CHGNet 0.3.0 (machine-learned potential) run on VTaO₄ [Cmc2₁] finished: unit-cell volume (24 atoms) = 293.9 Å³